Calculated properties

Task: estimate the PBEsol+SOC result for Rb2RuCl4Br2 (I4/mmm) (remark: other calculations of this phase find no net moment).
Answer: net moment per formula unit 2.0 μB

Task: estimate the r2SCAN0 result for Ca15CuO16 (C2/m) (remark: the magnetic order is undecided).
Answer: magnetic moment per formula unit 0.00 μB

Task: estimate the r²SCAN result for Ti3O4 (Cmcm).
Answer: total magnetic moment per formula unit 0.00 μB

Task: estimate the r2SCAN+U result for LaTiRuO6 (P312).
Answer: total spin moment per formula unit 0.00 μB

Task: estimate the r2SCAN+rVV10 result for Mn2ScO4H (P2/c).
Answer: magnetic moment per formula unit 0.00 μB

Q: What does r2SCAN+rVV10 give for SrCdAsF (P4/nmm)?
A: The net magnetic moment is 0.00 μB per formula unit.

Q: What does r²SCAN give for orthorhombic BaI2?
A: The net magnetisation per formula unit is 0.00 μ_B.

Task: estimate the r²SCAN result for CoRh3Zn2 (P4/mmm).
Answer: total spin moment per formula unit 4.1 μB

Q: What does GGA-PBEsol give for Fe7Al12 (P-1)?
A: The magnetic moment per formula unit is 0.00 μB.

Q: What does r2SCAN+U+rVV10 give for VN2O7 (P-1)?
A: The net magnetic moment is 0.00 μB per formula unit.

Q: What does GGA-PBE give for CaB2O4 (Aea2)?
A: The magnetic moment is 0.00 μB/formula unit.

Task: estimate the GGA-PBEsol result for SmTlS2 (R-3m) (remark: other calculations of this phase find no net moment).
Answer: magnetic moment per formula unit 5.03 μB

Q: What does r²SCAN give for Re8CuAl5 (P4mm)?
A: The net moment per formula unit is 0.00 μB.

Task: estimate the r²SCAN result for FePtNi (I4mm) (remark: another spin order may be lower).
Answer: net magnetic moment 4.20 μB per formula unit

Task: estimate the rev-vdW-DF2 result for Zr2TaTe6 (C2/m).
Answer: net magnetic moment 0.00 μB/formula unit

Task: estimate the r2SCAN+rVV10 result for Rb6OSe2 (P-3).
Answer: net magnetic moment 0.00 μB/formula unit

Task: estimate the MS2 result for W2Ir3Co3 (Pm) (remark: other calculations of this phase find no net moment).
Answer: magnetic moment per formula unit 3.41 μB

Task: estimate the HSE result for RaLu2O4 (Cmcm).
Answer: net moment 0.00 μB/formula unit

Task: estimate the MS2 result for MoAg2 (Immm) (remark: another spin order may be lower).
Answer: total magnetic moment 0.73 μB/formula unit

Task: estimate the HSE result for Ba3Fe3Ge2NbO14 (P321) (remark: the magnetic order is undecided).
Answer: magnetic moment per formula unit 5.00 μB

Q: What does r2SCAN+rVV10 give for LuAgTe2 (R3m)?
A: The magnetic moment per formula unit is 0.00 μB.

Q: What does HSE give for pyrochlore Y2Ge2O7 (Fd-3m)?
A: The total spin moment per formula unit is 0.00 μB.

Q: What does HSE give for Y6Pt2C (C2/m) (remark: the magnetic order is undecided)?
A: The net magnetic moment is 1.19 μB per formula unit.

Task: estimate the r2SCAN+rVV10 result for Bi8CrSb3S16Br4 (C2/m).
Answer: net magnetic moment 0.00 μB/formula unit